DFT results

When Au6Ag2Pt (C2/m) is calculated with r2SCAN meta-GGA, the conventional cell volume (18 atoms) is 308.7 Å³.
When Bi2Sr3O4Te2 (R-3m) is calculated with r2SCAN+D4, the unit cell volume (hexagonal axes, Z = 3) is 722.0 Å³.
We ran r2SCAN meta-GGA on InScSe2 (P-3m1) and found that its conventional cell volume is 103.9 Å³ and its number of formula units Z is 1.
When CdBa (Pm-3m) is calculated with r2SCAN+rVV10, the unit cell volume (2 atoms) is 73.90 Å³ and the volume per atom is 36.95 Å³.
When La3AgO6 (P2/m) is calculated with DFT (PBEsol), the volume of the unit cell is 150.8 Å³ and the number of formula units Z is 1.
When MoO3-II (P2_1/m) is calculated with rev-vdW-DF2, the volume of the unit cell is 102.0 Å³ and the number of formula units Z is 2.
When zinc-blende BeSe is calculated with DFT-LDA, the conventional cell volume (8 atoms) is 131.5 Å³.
When MnTiCa2O6 (P4/mmm) is calculated with DFT (PBEsol) (remark: not the ground state), the conventional cell volume (Z = 1) is 108.3 Å³.
When ZnRbCl3 (Cmcm) is calculated with r2SCAN meta-GGA, the unit cell volume (20 atoms) is 594.4 Å³.
We ran DFT (PBEsol) on LaGe2NbO8 (I-4) and found that its unit cell volume is 269.8 Å³ and its number of atoms in the cell is 24.
When SnZnRbKTe4 (I222) is calculated with r2SCAN meta-GGA, the unit cell volume (Z = 2) is 559.1 Å³.
When inverse perovskite Ba3GeO (Pnma) is calculated with r2SCAN+rVV10, the cell volume (20 atoms) is 609.6 Å³.
When CrB-type CaSi (Cmcm) is calculated with PBE+D3(BJ), the conventional cell volume (8 atoms) is 182.0 Å³.
When Sn3Se2S4 (C2/m) is calculated with r2SCAN+rVV10, the unit cell volume is 436.3 Å³ and the number of formula units Z is 2.
When InSeS (Cm) is calculated with HSE06+D3(BJ), the cell volume is 279.8 Å³ and the number of atoms in the cell is 12.
When NbTaTi6Si8 (Pmm2) is calculated with DFT (PBE), the conventional cell volume is 240.9 Å³, the number of atoms in the cell is 16 and the volume per atom is 15.05 Å³.
When Li4H16Sb3PC4O12 (P1) is calculated with HSE06+D3, the unit cell volume (40 atoms) is 442.9 Å³.
We ran r2SCAN meta-GGA on CoGd2Ge2 (C2/m) and found that its unit cell volume is 407.2 Å³ and its number of formula units Z is 4.
When B2 PdMg is calculated with DFT (PBE), the conventional cell volume is 32.39 Å³ and the number of atoms in the cell is 2.
We ran r2SCAN+rVV10 on Pb2MoO4(SO4) (I-4) and found that its conventional cell volume (24 atoms) is 336.0 Å³ and its volume per atom is 14.00 Å³.
When CrMn3Te8 (R-3m) is calculated with rev-vdW-DF2, the cell volume V (hexagonal axes, 36 atoms) is 926.5 Å³.
When SnRh5 (Cmmm) is calculated with HSE06 hybrid DFT, the unit cell volume is 173.0 Å³ and the number of atoms in the cell is 12.
When FeBa3Sb2O6 (P-3m1) is calculated with r2SCAN meta-GGA, the unit cell volume (12 atoms) is 204.9 Å³.
We ran HSE12 on PtRh (Pm-3m) and found that its conventional cell volume is 29.06 Å³, its number of atoms in the cell is 2 and its volume per atom is 14.53 Å³.